First-principles data

1. SnNa2RbF8 (P2/m, No. 10): DFT (r2SCAN) m*_DOS (electrons) 13 m₀, conduction-band effective DOS at 300 K 1.2e+21 cm^-3, spacing of the two lowest conduction bands in the spin channel of the CBM 3.73 eV, hole DOS effective mass 22 m₀, N_v at 300 K 2.6e+21 cm^-3, separation of the two highest valence bands in the VBM spin channel 0.13 eV
2. AuTlI6 (P-1, No. 2): r²SCAN+rVV10 m*_DOS (electrons) 0.74 m₀, conduction-band effective DOS at 300 K 1.6e+19 cm^-3, energy offset of the second conduction band from the first 0.95 eV, m_h* 1.1 m₀, hole DOS effective mass 1.7 m₀, N_v at 300 K 5.6e+19 cm^-3
3. C11H14Cl3NO6 (P21, No. 4): r²SCAN+rVV10 m*_DOS (electrons) 10 m₀, conduction-band effective DOS at 300 K 8.1e+20 cm^-3, energy offset of the second conduction band from the first 0.00 eV, hole DOS effective mass 19 m₀, N_v at 300 K 2.1e+21 cm^-3, energy separation ΔE to the next valence band 0.00 eV
4. Rb2CaC2O6 (R-3m, No. 166): DFT (r2SCAN) m*_DOS (electrons) 0.94 m₀, conduction-band effective DOS at 300 K 2.3e+19 cm^-3, energy offset of the second conduction band from the first 0.02 eV, m_h* 2.9 m₀, hole DOS effective mass 3.8 m₀, N_v at 300 K 1.9e+20 cm^-3
5. MnSr6N5 (P63/mcm, No. 193): DFT (r2SCAN) m*_DOS (electrons) 6.1 m₀, conduction-band effective DOS at 300 K 3.7e+20 cm^-3, spacing of the two lowest conduction bands in the spin channel of the CBM 0.00 eV, m_h* 31 m₀, hole DOS effective mass 12 m₀, N_v at 300 K 1.1e+21 cm^-3
6. AlFeCa3Si3O12 (Ia-3, No. 206): r²SCAN+U m*_DOS (electrons) 32 m₀, conduction-band effective DOS at 300 K 4.5e+21 cm^-3, spacing of the two lowest conduction bands in the spin channel of the CBM 0.00 eV, m_h* 20 m₀, hole DOS effective mass 15 m₀, N_v at 300 K 1.5e+21 cm^-3
7. Y2BaSi2S8 (Cc, No. 9): DFT (r2SCAN) m*_DOS (electrons) 8.1 m₀, conduction-band effective DOS at 300 K 5.8e+20 cm^-3, energy offset of the second conduction band from the first 0.00 eV, m_h* 5.8 m₀, hole DOS effective mass 6.3 m₀, N_v at 300 K 3.9e+20 cm^-3
8. κ-Ga2O3 (Pna21, No. 33): DFT (r2SCAN) m*_DOS (electrons) 0.26 m₀, conduction-band effective DOS at 300 K 3.3e+18 cm^-3, energy offset of the second conduction band from the first 2.38 eV, m_h* 9.6 m₀, hole DOS effective mass 14 m₀, N_v at 300 K 1.2e+21 cm^-3
9. IrRh2K3Se6 (C2/m, No. 12): DFT (r2SCAN) m*_DOS (electrons) 1.3 m₀, conduction-band effective DOS at 300 K 3.9e+19 cm^-3, energy offset of the second conduction band from the first 0.18 eV, m_h* 1.2 m₀, hole DOS effective mass 5.0 m₀, N_v at 300 K 2.8e+20 cm^-3
10. Cr2MoSi6 (C222, No. 21): DFT (r2SCAN) m*_DOS (electrons) 1.4 m₀, conduction-band effective DOS at 300 K 4.3e+19 cm^-3, energy offset of the second conduction band from the first 0.24 eV, m_h* 0.86 m₀, hole DOS effective mass 1.3 m₀, N_v at 300 K 3.9e+19 cm^-3
11. chalcopyrite In0.5Ga0.5As: r²SCAN+rVV10 m*_DOS (electrons) 0.035 m₀, conduction-band effective DOS at 300 K 1.6e+17 cm^-3, energy offset of the second conduction band from the first 1.09 eV, m_h* 0.40 m₀, hole DOS effective mass 1.0 m₀, N_v at 300 K 2.6e+19 cm^-3
12. FrRbHgF4 (I4mm): DFT (r2SCAN) m*_DOS (electrons) 0.57 m₀, conduction-band effective DOS at 300 K 1.1e+19 cm^-3, energy offset of the second conduction band from the first 3.57 eV, m_h* 1.3 m₀, hole DOS effective mass 3.1 m₀, N_v at 300 K 1.4e+20 cm^-3